tetragonal GaSe [No. 139]; r2SCAN+D3(BJ); heat of formation: -0.45 eV per atom [lab value: GaSe (phase not stated): formation enthalpy = -38.5 kcal/mol, or -0.835 eV/atom (298 K)]
monoclinic Sc2CrSi2 [No. 12]; r²SCAN; density of states at the Fermi level: 0.49 per eV per atom
hexagonal CsNpO2(CO3) [No. 194]; r2SCAN+U; calculated E_gap: 2.53 eV
CuCrVS4 [Imma]; r²SCAN; ratio of the second-largest to the largest principal plasma energy: 0.89; solar absorptivity of a planar surface: 66 %; luminous transmittance in daylight (10 nm film): 49 %; plasmonic quality factor −ε_1/ε_2 at 633 nm: 0.00; reflectance R at λ = 633 nm: 29 %; reflectivity difference ΔR between polarisations at λ = 633 nm: 1 points
amorphous Sn76Ga16Hf8 oxide; r2SCAN+rVV10 (remark: a learned potential made the glass); mass density ρ_m: 6.643 g/cm³; elastic modulus: 124.408 GPa; mean coordination of the cations: 5.760; mean bond length: 2.048 Å; per-atom formation energy: -1.929 eV per atom
KBaPuO4 [I4mm]; r2SCAN shifted to the HSE06 gap; ordinary refractive index at 589 nm: 1.97; RI at 589 nm (along c): 2.04
tetragonal PbZrO4 [No. 109], at 600 K; r²SCAN; lattice thermal conductivity κ_L: 4.9 W m⁻¹ K⁻¹; isotopically pure κ_ph: 4.9 W m⁻¹ K⁻¹; phonon thermal conductivity κ_ph in grains of size 100 nm: 3.9 W m⁻¹ K⁻¹; lattice thermal diffusivity α_L: 1.7 mm²/s; isochoric heat capacity Cv: 2.89 MJ/(m³ K); C_v-weighted anharmonic phonon linewidth as % of frequency: 4.8
orthorhombic Zn2NiO4 (101) [No. 74], a half layer of Zn termination above Zn and 4 O; r²SCAN; E_surf: 1.25 J/m^2
rhombohedral Mg8Mn3O11 [No. 166]; r2SCAN+U; high-frequency edge of the phonon DOS: 695 cm^-1; ω_LO,max at Γ: 691 cm^-1; average phonon frequency: 361 cm^-1; Debye temperature θ_D from the average phonon frequency: 693 K; width of the largest phonon bandgap: 0 cm^-1; zero-point energy correction: 67.2 meV/atom
monoclinic C9H6CrO3 [No. 11], chlorine substitutional on oxygen, site 4f at 0.43 0.06 0.28, in equilibrium with the phases into which the crystal would decompose; r2SCAN+rVV10 with HSE06 band edges; defect formation energy at mid-gap: 3.13 eV
hexagonal Ba2Ge5Si3O18 [No. 174]; r²SCAN (remark: signs depend on the cell's orientation); Pockels tensor component r22 (electronic part): -0.10 pm/V; Pockels tensor component r11 (electronic part): -0.02 pm/V
hexagonal CdTi3N2 [No. 194]; r²SCAN; bulk elastic modulus: 166 GPa